First-principles data

Nb2MoCu in P4/mmm, no. 123, W substituting for Mo (W(Mo)), 1-in-8 replacement | r²SCAN | substitution energy 0.24 eV
Ga4SiGe3P4 in Cm, no. 8 | r²SCAN | theoretical density 4.295 g/cm^3 | average distance from each atom to its closest neighbor 2.364 angstrom | lattice parameter a 19.32 angstrom | cell length b 3.885 angstrom | c 6.728 angstrom | lattice angle β of the conventional cell 96.66 degrees
W4Ni glass | r²SCAN (remark: a learned potential made the glass; some cells are partly ordered) | DC electrical resistivity at room temperature in the Kubo–Greenwood formalism 138 uOhm cm
Sn-Ga-W-O glass (cation ratio Sn:Ga:W = 52:31:17) | r2SCAN+rVV10 (remark: a learned potential made the glass) | density (d) 6.358 g/cm^3 | Young's modulus E 118 GPa | mean cation coordination number 5.44 | mean bond length ⟨d⟩ 1.987 angstrom | energy of formation -1.91 eV atom⁻¹
Cs2TlMo3F12 in C2/m, no. 12 | r2SCAN+U | occupation n_5p per Cs atom 6.0 | barycentre of the filled part of the Cs 5p band referenced to the valence band edge Ev -7.21 eV | occupation n_6s per Tl atom 1.9 | barycentre of the filled part of the Tl 6s band referenced to the valence band edge Ev -2.93 eV | occupation n_6p per Tl atom 0.4 | barycentre of the filled part of the Tl 6p band referenced to the valence band edge Ev -4.31 eV
Ba2MgGe2O7 in P-421m | r²SCAN | formation enthalpy -2.60 eV atom⁻¹
MnVO(PO4) in P-1, no. 2 | r2SCAN+U | C24 11.9 GPa | C25 -2.0 GPa | C26 2.1 GPa | C34 20.0 GPa | C35 -5.4 GPa | C36 23.5 GPa
SrMnNiGe2 in I-4m2, no. 119 | r²SCAN | G-modulus 45.2 GPa | elastic modulus 112 GPa | Poisson ratio (ν) 0.24 | theoretical density 6.13 g/cm^3 | bulk modulus under hydrostatic loading 72.3 GPa | A^U 0.25
FeNi3B2 in Fmm2 | r²SCAN | Fe-site Vzz 3.53 ×10²¹ V/m² | η of the EFG at Fe 0.83 | B-site Vzz 0.75 ×10²¹ V/m² | η of the EFG at B 0.06 | modulus of the boron nuclear quadrupole coupling e²Qq/h 0.736 MHz | position of the highest-frequency peak in the boron NQR spectrum 0.368 MHz
Pt3Se6S2 in P1, no. 1 | r²SCAN (remark: doubtful: the cell and its end members may not have kept one structure) | excess enthalpy over a mechanical mixture of R-3 Pt3Se8 and R-3 Pt3S8 4.525 meV atom⁻¹
half-Heusler YNiBi (110) in F-43m, no. 216, top layer YNiBi, then YNiBi | r²SCAN | surface relaxation Δz of the outer Y atoms (relative to the slab center, outward positive) -0.08 angstrom | surface relaxation Δz of the outer Ni atoms (relative to the slab center, outward positive) -0.22 angstrom | surface relaxation Δz of the outer Bi atoms (relative to the slab center, outward positive) 0.17 angstrom
Ti4PdSi in P4/mcc | r²SCAN | imaginary part of the interband dielectric function at 3 eV 16 | imaginary part of the interband dielectric function at 5 eV 8.1
Y2ScN3 in P-3m1, Zr on Sc's site, in the growth that favours it most | r2SCAN with HSE06 band edges (remark: further charges may be stable; Its formation energy is below zero at every Fermi level, so either the crystal takes up this defect in bulk, or a competing phase that would limit it isn't listed) | formation energy E_f of the defect with charge +1 for a Fermi level at the top of the valence band -1.61 eV | formation energy E_f of the defect with charge 0 for a Fermi level at the top of the valence band -0.62 eV
HfTa4Nb2C7 in C2/m, no. 12, neutral N in an interstitial position (N(i)), 28-atom supercell, referenced to the pure elements | r²SCAN | energy of formation 3.68 eV
h-BN in P63/mmc | DD-r2SCANH | computed band gap 6.75 eV; vs experiment: band gap = 5.9 eV (hexagonal)
MgCdCr4Se8 in F-43m, no. 216 | r²SCAN | atomic volume 22.3 Å³ per atom